| Crystal | Symmetry | Case | Functional | Remark | Result |
|---|---|---|---|---|---|
| Cu3 O4 V1 | #121 | - | r2SCAN | - | ΔH_f -1.4 eV/atom |
| ordered SnS₁.₇₅Se₀.₂₅ | #160 | - | r2SCAN | - | calculated band gap 1.3 eV |
| C14 FeBe2 | P63/mmc | - | r2SCAN | - | bulk modulus B 154 GPa |
| Cr2 Ga3 V3 | #44 | - | r2SCAN | - | V 3d orbital occupancy per atom 4.0; E_F-referenced center of mass of the occupied V 3d partial DOS -1.58 eV; Cr 3d orbital occupancy per atom 5.1; E_F-referenced center of mass of the occupied Cr 3d partial DOS -2.24 eV; Ga 4s orbital occupancy per atom 1.1; E_F-referenced center of mass of the occupied Ga 4s partial DOS -7.15 eV |
| Fe3Co2Pt3 | Immm | - | r2SCAN | - | Co-site V_zz 0.55 ×10²¹ V/m²; unsigned quadrupole coupling constant (QCC) of Co 5.56 MHz; highest Co NQR frequency 1.17 MHz |
| ordered Mg₀.₂₅Zn₀.₇₅S | #121 | - | r2SCAN | - | electron Fröhlich parameter α_e 0.625; electron polaron binding energy E_p 28 meV; conduction-band polaron mass 0.25 mₑ; Frohlich coupling strength for holes 1.27; polaronic binding energy of a hole 58 meV; effective mass of the hole polaron 1.3 mₑ |
| As2 Mg1 Zn2 | #164 | n-type carriers | r2SCAN + SOC | The undoped crystal's own electrons and holes change the coefficient by 10 μV/K or more up to 10¹⁸ per cm³ at 600 K and up to 10¹⁹ at 900 K, and the second set's often at heavier doping and lower temperature too. Those values hang on the gap, and on giving electrons and holes the same relaxation time. r2SCAN usually makes a gap too narrow. HSE06 gives these bands a gap of 0.58 eV | Seebeck coefficient α for a doping density of 1e+18/cm³ at 900 K -240 μV K⁻¹; Seebeck coefficient α for a doping density of 1e+19/cm³ at 900 K -306 μV K⁻¹; Seebeck coefficient α for a doping density of 1e+20/cm³ at 900 K -211 μV K⁻¹; Seebeck coefficient α for a doping density of 1e+21/cm³ at 900 K -83 μV K⁻¹ |
| Ca1 Mo1 O4 | #12 | XPS Ca 2p signal, reference: calcium, in space group 225 | r2SCAN | - | core-level binding energy referenced to the VBM 343.89 eV; XPS chemical shift -2.31 eV; initial-state shift -5.31 eV; core-hole screening contribution to the binding energy shift 3.00 eV |
| ordered Hg₀.₇₅Zn₀.₂₅S | #215 | S on the Zn site | r2SCAN+rVV10 with HSE06 band edges | - | unpaired-spin count for q = +2 0.00; unpaired-spin count for q = +1 1; unpaired-spin count for q = 0 0.00 |
| As2 Be3 | #194 | - | LDA | - | min. optical phonon freq. at Γ (imag. as negative) -279.6 cm-1; ε_∞ (isotropic average) 11.16; static refractive index n(0) averaged over directions 3.341; signed birefringence (n_ε − n_ω) 0.375 |
| Rh3NiAl6 | P3m1 | - | PBEsol | - | min. optical phonon freq. at Γ (imag. as negative) 83.44 cm-1 |
| Cd2 Hg2 Mg1 Se5 | #119 | - | r2SCAN+rVV10 | - | ΔE_hull 19 meV atom⁻¹; cohesive energy (E_coh) 2.61 eV/atom; density ρ 6.17 g cm⁻³; ΔH_f (incl. SOC) -0.672 eV/atom |
| Ba3 He1 In2 O6 | #139 | - | HSE06 | - | calculated band gap 3.3 eV |
| Cd1 Cr2 Ge1 O6 | #146 | - | PBEsol | - | C44 88.19 GPa; maximum local spin moment 2.567 μ_B; ν_H 0.316; v_L (polycrystal) 7.161 km s⁻¹; v_t (polycrystal) 3.718 km s⁻¹; Debye characteristic temperature from elastic data 569.3 K |
| Cd1 Ho1 Ni4 | #216 | - | r2SCAN | - | Bader volume averaged over Ho sites 14.2 Å³; Bader volume averaged over Ni sites 13.2 Å³; Bader volume averaged over Cd sites 16.7 Å³ |
| antimony in iridium at 750 K | - | - | r2SCAN | - | grain boundary segregation free energy -1.021 eV; grain boundary segregation energy for the lowest-energy site -1.280 eV; misfit volume ΔV 5.044 Å³ |
| Pt1 Ti2 W1 | #123 | - | r2SCAN | - | shortest Ti–W bond length 2.71 Å; shortest Ti–Pt bond length 2.75 Å |
| Ag1 Hf1 Pt1 | #129 | - | r2SCAN | - | η of the EFG at Hf 0.00; Ag-site V_zz -4.08 ×10²¹ V/m²; η of the EFG at Ag 0.00 |
| As1 Bi1 O6 W1 | #38 | - | Meep, on r2SCAN with the gap of HSE06 | - | polarization contrast ratio of the wire grid at a wavelength of 248 nm 7.5 dB; wire grid polariser transmission at 248 nm 76 % |
| Ag1 Po2 Y1 | #113 | - | r2SCAN+rVV10 | - | calculated SOC-corrected minimum direct gap 0.19 eV |
| Al1 Pd3 Zn2 | #65 | - | r2SCAN | - | plasma frequency ω_p 7.00 eV; rms electron group velocity at E_F 8.64 ×10⁵ m/s; bulk resistivity × electron mean free path 9.08 ×10⁻¹⁶ Ω m²; lowest plasma frequency ω_p 6.60 eV; largest intraband plasma frequency 7.48 eV; figure of merit ρλ along the optimal transport axis 8.48 ×10⁻¹⁶ Ω m² |
| I41/amd HfSiO4(110) on Fm-3m Na2Te(110) | - | - | r2SCAN+rVV10 | - | interface separation energy 0.91 J/m2; shortest interatomic distance across the interface 2.20 Å; interface dipole barrier 0.98 eV |
| S1 Te1 W1 | #216 | - | r2SCAN | - | W-site V_zz -2.28 ×10²¹ V/m²; η of the EFG at W 0.00; Te-site V_zz 14.5 ×10²¹ V/m²; η of the EFG at Te 0.00; S-site V_zz -4.07 ×10²¹ V/m²; η of the EFG at S 0.00 |
| Pt3 Sb1 | #139 | n-type carriers | HSE06 + SOC | - | Seebeck coefficient α for a doping density of 1e+18/cm³ at 900 K -4 μV K⁻¹; Seebeck coefficient α for a doping density of 1e+19/cm³ at 900 K -4 μV K⁻¹; Seebeck coefficient α for a doping density of 1e+21/cm³ at 900 K -7 μV K⁻¹ |
| C8H15NO6 | P21 | - | r2SCAN+rVV10 | - | ΔE_hull 206 meV atom⁻¹; cohesive energy (E_coh) 4.44 eV/atom; density ρ 1.57 g cm⁻³ |
| Au2 O7 Te2 | #32 | - | r2SCAN+rVV10 | - | second-order elastic constant C44 12.5 GPa; second-order elastic constant C55 7.0 GPa; second-order elastic constant C66 52.9 GPa |
| Br1 In1 Se1 | #12 | - | r2SCAN+rVV10 | - | energy per unit area required to peel a layer from the bulk 12.6 meV Å⁻²; exfoliation energy 63 meV atom⁻¹; IE (monolayer) 6.82 eV; monolayer electron affinity 4.17 eV |
| N1 S3 Y4 | #139 | - | r2SCAN | - | Bader volume averaged over Y sites 15.0 Å³; Bader volume averaged over N sites 19.3 Å³; Bader volume averaged over S sites 26.1 Å³ |
| Ba2Zn15Ga2 | R-3m | - | r2SCAN | - | volume-normalized absorption cross section of a small nanosphere in water (400–700 nm) 8.1 μm²/μm³; volume-normalized absorption cross section of a small nanosphere in water (700–1350 nm) 2.6 μm²/μm³ |
| Os1 Si7 | #148 | - | r2SCAN | - | elastic shear modulus 100 GPa; Young's modulus 243 GPa |
| At1 F8 Tl5 | #82 | - | r2SCAN shifted to the HSE06 gap | - | direct optical absorption onset E_onset at 1 μm⁻¹ 3.65 eV; calculated energy difference ΔE (absorption onset minus band gap) 0.23 eV; direct optical absorption onset E_onset at 10 μm⁻¹ 4.12 eV; linear absorption coefficient (direct transitions, 589 nm) 0.00 per μm; maximum theoretical PV efficiency for a 0.5-micrometer-thick absorber (direct absorption only) 0.6 % |
| Pm3̄m ScAl₃(111)/Fm3̄m NaBr(100) Schottky contact, lattice match 2 | - | - | r2SCAN+rVV10 with HSE06 band edges | this method failed a lab check: a barrier's change between two metals on one substrate | n-SBH 1.96 eV; p-SBH 3.38 eV |